Simulation summary

Ba2(CN2)F2 (P-3m1) was studied in r²SCAN (remark: elastically unstable), where its density equals 4.15 g/cm³.
Within r²SCAN, Na$_4$U$_3$RuN$_8$ (R$\bar{3}$m, no. 166) is found to have an energy above hull of 49 meV/atom, a cohesive energy of 5.01 eV/atom, a density of 7.69 g/cm³ and a formation energy with spin-orbit coupling of -0.978 eV/atom.
Sc$_3$Co$_2$ (C2/m, no. 12) was studied in r²SCAN, where its states at the Fermi level per eV per atom of its element (Sc 3d) equals 0.52 and its states at the Fermi level per eV per atom of its element (Co 3d) equals 0.34.
Y6P2SeS3 (C2/m) was studied in r²SCAN, where its nearest neighbours (Y–P) equals 2.74 Å, its nearest neighbours (Y–S) equals 2.74 Å and its nearest neighbours (Y–Se) equals 2.88 Å.
CsZnIn$_2$As$_3$ (P4$_2$/mmc, no. 131) was studied in HSE06, where its computed least direct gap equals 0.46 eV.
Within PBEsol, LuScCS (R3m) is found to have an energy of formation of -1.40 eV/atom.
Within r2SCAN + SOC, ordered Hg$_{0.5}$Zn$_{0.5}$Se (Cm, no. 8) (remark: The undoped crystal's own electrons and holes change the coefficient by 10 μV/K or more up to 10¹⁸ per cm³ at 600 K and up to 10¹⁹ at 900 K, and the second set's often at heavier doping and lower temperature too. Those values, of which some even have their sign reversed, hang on the gap, and on giving electrons and holes the same relaxation time. r2SCAN usually makes a gap too narrow. HSE06 gives these bands a gap of 0.84 eV) is found to have a undoped Seebeck coefficient (best conducting, 300 K) of -310 μV/K, a undoped Seebeck coefficient (best conducting, 600 K) of -182 μV/K, a undoped Seebeck coefficient (best conducting, 900 K) of -125 μV/K, a undoped Seebeck coefficient (second, 300 K) of -546 μV/K, a undoped Seebeck coefficient (second, 600 K) of -272 μV/K and a undoped Seebeck coefficient (second, 900 K) of -185 μV/K.
Within r²SCAN, RhPt$_3$B$_2$ (C2/m, no. 12) is found to have a states at the Fermi level per eV per atom of its element (Rh 4d) of 0.56, a states at the Fermi level per eV per atom of its element (Pt 5d) of 0.32 and a states at the Fermi level per eV per atom of its element (B 2p) of 0.072.
Within LDA, InGaSe$_2$I$_2$ (P1, no. 1) is found to have a highest zone-centre vibration of the computed cell of 259.6 cm⁻¹.
ordered Sc$_{0.5}$Ga$_{0.5}$N (Pmc2$_1$, no. 26) was studied in TASK, where its mean electron mass equals 0.34 m_e.
Ta4WRu3 (I4/mmm) was studied in r²SCAN, where its plasma frequency equals 3.94 eV, its rms Fermi velocity equals 3.75 ×10⁵ m/s, its resistivity times mean free path equals 13.4 ×10⁻¹⁶ Ω m², its lowest plasma frequency equals 3.10 eV, its highest plasma frequency equals 4.31 eV and its resistivity times mean free path along best axis equals 11.3 ×10⁻¹⁶ Ω m².
Within r2SCAN+rVV10 shifted to the HSE06 gap, Ag$_2$(NH$_3$)$_4$SO$_4$ (P$\bar{4}$2$_1$c, no. 114) is found to have a refractive index at long wavelengths of 1.68, an electronic permittivity of 2.83, a refractive index at 589 nm of 1.71, a birefringence at long wavelengths of 0.095, a birefringence at 589 nm of 0.115 and a Abbe number of 36. In the lab, it shows a refractive index of 1.6104 (single crystal, in the basal plane, 293 K).
Within r2SCAN+rVV10 shifted to the HSE06 gap, AgReCl$_4$ (P$\bar{1}$, no. 2) is found to have a computed onset above band gap of 0.16 eV, an onset of direct absorption at 10 per μm of 2.56 eV, a direct absorption at 589 nm of 0.00 per μm and an efficiency of an ideal solar cell 0.5 μm thick by direct absorption of 10.0 %.
Cs$_5$RbZnCoO$_5$ (Cm, no. 8) was studied in r2SCAN+U+rVV10, where its mean electron mass equals 0.48 m_e.
TlCrF3 (P4/mbm) was studied in r2SCAN+U shifted to the HSE06 gap, where its computed onset above band gap equals 0.22 eV, its onset of direct absorption at 10 per μm equals 3.17 eV, its direct absorption at 589 nm equals 0.00 per μm and its efficiency of an ideal solar cell 0.5 μm thick by direct absorption equals 8.8 %.
Copper-site chromium in TlCuThSe$_3$ (Cmcm, no. 63) was studied in HSE06, where its transition level above valence band (+1/0) equals 0.80 eV and its transition level below conduction band (+1/0) equals 1.46 eV.